Calculated properties

monoclinic PbSnCs2Sb2 (Pm) by DFT-HSE06 → cell volume V (6 atoms) 254.9 Å³
hexagonal NiFe3TbC (P6/mmm) by DFT-PBE → cell volume V (12 atoms) 148.7 Å³
monoclinic Fe2OF3 (C2/m) by r2SCAN+U → cell volume V (24 atoms) 278.6 Å³, volume per atom 11.61 Å³
wurtzite InAs (P63mc) by PET-OMat-S (machine-learned potential) → cell volume V 118.8 Å³, number of atoms in the cell 4
orthorhombic AgLi2NaI4 (Aem2) by DFT-HSE06 → cell volume V (32 atoms) 1164 Å³
monoclinic AlYBa2O5 (P21/m) by DFT-r2SCAN → cell volume V 289.1 Å³, number of atoms in the cell 18
orthorhombic Y2CsH7 (Cmmm) by DFT-r2SCAN → cell volume V 338.3 Å³, number of atoms in the cell 20
cubic CoBaAgH6 (F-43m) by DFT-HSE06 → cell volume V (Z = 4) 402.6 Å³, volume per atom 11.18 Å³